At the r2SCAN level, Mg2Ag2Zn3 in C2/m (remark: metallic, and in good metals electrons carry most of the heat) shows a bulk/shear modulus ratio of 2.95, a longitudinal sound velocity vL of 4.02 km s⁻¹, a shear wave velocity of 1.94 km s⁻¹, an average sound velocity of 2.18 km s⁻¹, a θ_Debye of 251 K and a minimum lattice thermal conductivity of 0.66 W/m-K.
At the r2SCAN level, CaAu2In3 in Pmc21 (remark: metallic, and in good metals electrons carry most of the heat) shows a bulk/shear modulus ratio of 4.38, a longitudinal sound velocity vL of 3.08 km s⁻¹, a shear wave velocity of 1.29 km s⁻¹, an average sound velocity of 1.46 km s⁻¹, a θ_Debye of 153 K and a minimum lattice thermal conductivity of 0.39 W/m-K.
According to r2SCAN, La2Pt5Ga4 in Fmmm (remark: metallic, and in good metals electrons carry most of the heat) has a bulk/shear modulus ratio of 2.47, a longitudinal sound velocity vL of 4.12 km s⁻¹, a shear wave velocity of 2.12 km s⁻¹, an average sound velocity of 2.37 km s⁻¹, a θ_Debye of 263 K and a minimum lattice thermal conductivity of 0.64 W/m-K.
According to r²SCAN+U, inverse spinel Al₂NiO₄ in Imma has a bulk/shear modulus ratio of 1.90, a longitudinal sound velocity vL of 9.24 km s⁻¹, a shear wave velocity of 5.14 km s⁻¹, an average sound velocity of 5.73 km s⁻¹, a θ_Debye of 811 K and a minimum lattice thermal conductivity of 2.5 W/m-K.
At the r2SCAN level, the gold antimonide AuSb in Fm3̄m (remark: metallic, and in good metals electrons carry most of the heat) shows a bulk/shear modulus ratio of 3.98, a longitudinal sound velocity vL of 3.31 km s⁻¹, a shear wave velocity of 1.44 km s⁻¹, an average sound velocity of 1.62 km s⁻¹, a θ_Debye of 169 K and a minimum lattice thermal conductivity of 0.42 W/m-K.
According to r2SCAN, the europium rhodium oxide EuRhO₃ in Pnma has a bulk/shear modulus ratio of 2.78, a longitudinal sound velocity vL of 5.84 km s⁻¹, a shear wave velocity of 2.88 km s⁻¹, an average sound velocity of 3.23 km s⁻¹, a θ_Debye of 422 K and a minimum lattice thermal conductivity of 1.2 W/m-K.
At the r²SCAN+rVV10 level, Bi2OSe2 in Cmc21 shows a bulk/shear modulus ratio of 2.20, a longitudinal sound velocity vL of 3.03 km s⁻¹, a shear wave velocity of 1.61 km s⁻¹, an average sound velocity of 1.80 km s⁻¹, a θ_Debye of 185 K and a minimum lattice thermal conductivity of 0.41 W/m-K.
According to r2SCAN, the calcium zinc aluminum silicide Ca₃ZnAl₃Si₂ in P6̄2m (remark: metallic, and in good metals electrons carry most of the heat) has a bulk/shear modulus ratio of 1.41, a longitudinal sound velocity vL of 6.53 km s⁻¹, a shear wave velocity of 3.94 km s⁻¹, an average sound velocity of 4.35 km s⁻¹, a θ_Debye of 475 K and a minimum lattice thermal conductivity of 1.1 W/m-K.
At the r2SCAN level, K2SnO3 in Pnma shows a bulk/shear modulus ratio of 2.12, a longitudinal sound velocity vL of 4.67 km s⁻¹, a shear wave velocity of 2.51 km s⁻¹, an average sound velocity of 2.80 km s⁻¹, a θ_Debye of 322 K and a minimum lattice thermal conductivity of 0.80 W/m-K.
According to r2SCAN, Hf2FeIn in P4/mmm (remark: metallic, and in good metals electrons carry most of the heat) has a bulk/shear modulus ratio of 2.50, a longitudinal sound velocity vL of 3.98 km s⁻¹, a shear wave velocity of 2.03 km s⁻¹, an average sound velocity of 2.28 km s⁻¹, a θ_Debye of 255 K and a minimum lattice thermal conductivity of 0.63 W/m-K.
At the r2SCAN level, the zirconium palladium silicide ZrPd₅Si in P4/mmm (remark: metallic, and in good metals electrons carry most of the heat) shows a bulk/shear modulus ratio of 2.77, a longitudinal sound velocity vL of 5.25 km s⁻¹, a shear wave velocity of 2.59 km s⁻¹, an average sound velocity of 2.91 km s⁻¹, a θ_Debye of 346 K and a minimum lattice thermal conductivity of 0.93 W/m-K.
At the r2SCAN level, intermetallic SrMg₂In in Cmcm (remark: metallic, and in good metals electrons carry most of the heat) shows a bulk/shear modulus ratio of 1.79, a longitudinal sound velocity vL of 4.04 km s⁻¹, a shear wave velocity of 2.29 km s⁻¹, an average sound velocity of 2.54 km s⁻¹, a θ_Debye of 244 K and a minimum lattice thermal conductivity of 0.50 W/m-K.
According to r2SCAN, the yttrium cobalt telluride Y₂Co₂Te in P6₃/mmc (remark: metallic, and in good metals electrons carry most of the heat) has a bulk/shear modulus ratio of 1.93, a longitudinal sound velocity vL of 4.72 km s⁻¹, a shear wave velocity of 2.61 km s⁻¹, an average sound velocity of 2.91 km s⁻¹, a θ_Debye of 308 K and a minimum lattice thermal conductivity of 0.70 W/m-K.
According to r2SCAN, intermetallic MnCu₂Al₃ in P4/mmm (remark: metallic, and in good metals electrons carry most of the heat) has a bulk/shear modulus ratio of 2.00, a longitudinal sound velocity vL of 6.19 km s⁻¹, a shear wave velocity of 3.39 km s⁻¹, an average sound velocity of 3.78 km s⁻¹, a θ_Debye of 477 K and a minimum lattice thermal conductivity of 1.3 W/m-K.
According to r²SCAN+U, the nickel gallium chromium oxide NiGa₂CrO₆ in C2/c has a bulk/shear modulus ratio of 2.44, a longitudinal sound velocity vL of 7.14 km s⁻¹, a shear wave velocity of 3.67 km s⁻¹, an average sound velocity of 4.11 km s⁻¹, a θ_Debye of 559 K and a minimum lattice thermal conductivity of 1.7 W/m-K.
According to r2SCAN, intermetallic Mg₃IrPt₂ in P4/mmm (remark: metallic, and in good metals electrons carry most of the heat) has a bulk/shear modulus ratio of 3.83, a longitudinal sound velocity vL of 4.02 km s⁻¹, a shear wave velocity of 1.77 km s⁻¹, an average sound velocity of 2.00 km s⁻¹, a θ_Debye of 240 K and a minimum lattice thermal conductivity of 0.69 W/m-K.
At the r2SCAN level, LaNi4ZnGa2 in R-3m (remark: metallic, and in good metals electrons carry most of the heat) shows a bulk/shear modulus ratio of 3.65, a longitudinal sound velocity vL of 4.47 km s⁻¹, a shear wave velocity of 2.00 km s⁻¹, an average sound velocity of 2.26 km s⁻¹, a θ_Debye of 273 K and a minimum lattice thermal conductivity of 0.78 W/m-K.
According to r2SCAN, Cs2KBiF6 in Fm-3m has a bulk/shear modulus ratio of 2.15, a longitudinal sound velocity vL of 3.34 km s⁻¹, a shear wave velocity of 1.79 km s⁻¹, an average sound velocity of 2.00 km s⁻¹, a θ_Debye of 212 K and a minimum lattice thermal conductivity of 0.49 W/m-K.
At the r2SCAN level, Be₂Pr₂GeO₇ in P4̄2₁m shows a bulk/shear modulus ratio of 1.92, a longitudinal sound velocity vL of 6.88 km s⁻¹, a shear wave velocity of 3.81 km s⁻¹, an average sound velocity of 4.25 km s⁻¹, a θ_Debye of 553 K and a minimum lattice thermal conductivity of 1.5 W/m-K.
At the r²SCAN+rVV10 level, GaTeSe₂ in P1 shows a bulk/shear modulus ratio of 1.64, a longitudinal sound velocity vL of 2.85 km s⁻¹, a shear wave velocity of 1.65 km s⁻¹, an average sound velocity of 1.83 km s⁻¹, a θ_Debye of 176 K and a minimum lattice thermal conductivity of 0.36 W/m-K.
At the r²SCAN+rVV10 level, the cadmium zinc selenide CdZnSe₂ in Cm shows a bulk/shear modulus ratio of 2.93, a longitudinal sound velocity vL of 3.99 km s⁻¹, a shear wave velocity of 1.93 km s⁻¹, an average sound velocity of 2.17 km s⁻¹, a θ_Debye of 220 K and a minimum lattice thermal conductivity of 0.51 W/m-K.
According to r²SCAN+rVV10, C10H14N2NiO6 in P21 has a bulk/shear modulus ratio of 1.89, a longitudinal sound velocity vL of 4.75 km s⁻¹, a shear wave velocity of 2.65 km s⁻¹, an average sound velocity of 2.95 km s⁻¹, a θ_Debye of 412 K and a minimum lattice thermal conductivity of 1.2 W/m-K.
At the r2SCAN level, the erbium zinc sulfide Er₂ZnS₄ in Pnma shows a bulk/shear modulus ratio of 2.30, a longitudinal sound velocity vL of 4.66 km s⁻¹, a shear wave velocity of 2.45 km s⁻¹, an average sound velocity of 2.74 km s⁻¹, a θ_Debye of 285 K and a minimum lattice thermal conductivity of 0.65 W/m-K.
According to r2SCAN, bütschliite K₂CaC₂O₆ has a bulk/shear modulus ratio of 2.22, a longitudinal sound velocity vL of 5.69 km s⁻¹, a shear wave velocity of 3.02 km s⁻¹, an average sound velocity of 3.38 km s⁻¹, a θ_Debye of 420 K and a minimum lattice thermal conductivity of 1.1 W/m-K.
According to r²SCAN+rVV10, the hafnium titanium selenide Hf₂TiSe₆ in C2/m has a bulk/shear modulus ratio of 1.90, a longitudinal sound velocity vL of 2.99 km s⁻¹, a shear wave velocity of 1.66 km s⁻¹, an average sound velocity of 1.85 km s⁻¹, a θ_Debye of 189 K and a minimum lattice thermal conductivity of 0.41 W/m-K.
At the r2SCAN level, intermetallic Mg₂Ag₃ in Fdd2 (remark: metallic, and in good metals electrons carry most of the heat) shows a bulk/shear modulus ratio of 2.45, a longitudinal sound velocity vL of 4.10 km s⁻¹, a shear wave velocity of 2.11 km s⁻¹, an average sound velocity of 2.36 km s⁻¹, a θ_Debye of 269 K and a minimum lattice thermal conductivity of 0.68 W/m-K.
According to r2SCAN, intermetallic CaMgGa₂ in Pnma (remark: metallic, and in good metals electrons carry most of the heat) has a bulk/shear modulus ratio of 1.50, a longitudinal sound velocity vL of 4.88 km s⁻¹, a shear wave velocity of 2.89 km s⁻¹, an average sound velocity of 3.21 km s⁻¹, a θ_Debye of 336 K and a minimum lattice thermal conductivity of 0.74 W/m-K.
At the r2SCAN level, intermetallic NbRuRhGa in I4̄m2 (remark: metallic, and in good metals electrons carry most of the heat) shows a bulk/shear modulus ratio of 2.56, a longitudinal sound velocity vL of 5.91 km s⁻¹, a shear wave velocity of 2.99 km s⁻¹, an average sound velocity of 3.36 km s⁻¹, a θ_Debye of 408 K and a minimum lattice thermal conductivity of 1.1 W/m-K.
At the r²SCAN+rVV10 level, La₄PSe₃ in I4/mmm (remark: metallic, and in good metals electrons carry most of the heat) shows a bulk/shear modulus ratio of 1.87, a longitudinal sound velocity vL of 4.64 km s⁻¹, a shear wave velocity of 2.59 km s⁻¹, an average sound velocity of 2.88 km s⁻¹, a θ_Debye of 283 K and a minimum lattice thermal conductivity of 0.59 W/m-K.
According to r2SCAN, tetragonal Na3SbS4 in P-421c has a bulk/shear modulus ratio of 2.50, a longitudinal sound velocity vL of 3.55 km s⁻¹, a shear wave velocity of 1.81 km s⁻¹, an average sound velocity of 2.03 km s⁻¹, a θ_Debye of 212 K and a minimum lattice thermal conductivity of 0.49 W/m-K.
At the r²SCAN+U level, Sr3FeScO6 in R-3c shows a bulk/shear modulus ratio of 1.72, a longitudinal sound velocity vL of 6.41 km s⁻¹, a shear wave velocity of 3.67 km s⁻¹, an average sound velocity of 4.08 km s⁻¹, a θ_Debye of 507 K and a minimum lattice thermal conductivity of 1.3 W/m-K.
According to r2SCAN, TbWO4Br in P-1 has a bulk/shear modulus ratio of 2.08, a longitudinal sound velocity vL of 3.47 km s⁻¹, a shear wave velocity of 1.87 km s⁻¹, an average sound velocity of 2.09 km s⁻¹, a θ_Debye of 238 K and a minimum lattice thermal conductivity of 0.58 W/m-K.